amorphous Ga$_{0.07}$Ge$_{0.35}$Se$_{0.58}$ was studied in r²SCAN+rVV10 (remark: a learned potential made the glass), where its average Z*(Ga) equals 2.46 e, its average Z*(Ge) equals 2.29 e and its average Z*(Se) equals -1.68 e.

amorphous In$_{0.59}$Ga$_{0.3}$Ge$_{0.11}$O$_{1.555}$ was studied in r²SCAN+rVV10 (remark: a learned potential made the glass), where its average Z*(Ga) equals 2.99 e, its average Z*(Ge) equals 3.47 e, its average Z*(In) equals 3.27 e and its average Z*(O) equals -2.06 e.

amorphous lanthanum silicon aluminum oxynitride (Si/(La+Si+Al) = 0.34, Al/(La+Si+Al) = 0.3, N/(N+O) = 0.15) was studied in r²SCAN+rVV10 (remark: a learned potential made the glass), where its average Z*(Al) equals 2.69 e, its average Z*(La) equals 3.97 e, its average Z*(N) equals -2.37 e, its average Z*(O) equals -2.09 e and its average Z*(Si) equals 3.10 e.

amorphous silicon calcium boron yttrium oxynitride (Ca/(Si+Ca+B+Y) = 0.23, B/(Si+Ca+B+Y) = 0.16, Y/(Si+Ca+B+Y) = 0.08, N/(N+O) = 0.39) was studied in r²SCAN+rVV10 (remark: a learned potential made the glass), where its average Z*(B) equals 1.93 e, its average Z*(Ca) equals 2.43 e, its average Z*(N) equals -2.21 e, its average Z*(O) equals -1.94 e, its average Z*(Si) equals 3.13 e and its average Z*(Y) equals 3.60 e.

amorphous Sb20Ge15Se65 was studied in r²SCAN+rVV10 (remark: a learned potential made the glass), where its average Z*(Ge) equals 2.48 e, its average Z*(Sb) equals 2.93 e and its average Z*(Se) equals -1.48 e.

Within r²SCAN+rVV10, amorphous Al$_{0.61}$Si$_{0.25}$B$_{0.14}$O$_{1.625}$ (remark: a learned potential made the glass) is found to have an average Z*(Al) of 2.75 e, an average Z*(B) of 2.21 e, an average Z*(O) of -1.71 e and an average Z*(Si) of 3.17 e.

Within r²SCAN+rVV10, amorphous In$_{0.14}$Ge$_{0.29}$Te$_{0.17}$Se$_{0.4}$ (remark: a learned potential made the glass) is found to have an average Z*(Ge) of 2.17 e, an average Z*(In) of 3.08 e, an average Z*(Se) of -2.07 e and an average Z*(Te) of -1.40 e.

Within r²SCAN+rVV10, amorphous aluminum silicon hafnium zirconium oxynitride (Si/(Al+Si+Hf+Zr) = 0.31, Hf/(Al+Si+Hf+Zr) = 0.21, Zr/(Al+Si+Hf+Zr) = 0.09, N/(N+O) = 0.44) (remark: a learned potential made the glass) is found to have an average Z*(Al) of 2.85 e, an average Z*(Hf) of 4.46 e, an average Z*(N) of -2.54 e, an average Z*(O) of -2.17 e, an average Z*(Si) of 3.22 e and an average Z*(Zr) of 4.46 e.

amorphous As33S39Se28 was studied in r²SCAN+rVV10 (remark: a learned potential made the glass), where its average Z*(As) equals 1.75 e, its average Z*(S) equals -0.99 e and its average Z*(Se) equals -0.72 e.

Within r²SCAN+rVV10, amorphous Si95Mg5 oxynitride with 16% N (remark: a learned potential made the glass; the cells have voids) is found to have an average Z*(Mg) of 2.00 e, an average Z*(N) of -1.97 e, an average Z*(O) of -1.68 e and an average Z*(Si) of 3.17 e.